{"compound": "SrSn2Sb2", "space_group": "R-3m", "method": "r2SCAN+rVV10", "enthalpy of formation [eV per atom]": -0.51}